{"compound": "trigonal SrRu2O6", "space_group": "No. 162", "method": "SevenNet-l3i5 (machine-learned potential)", "cell volume per atom [Å³/atom]": 14.1}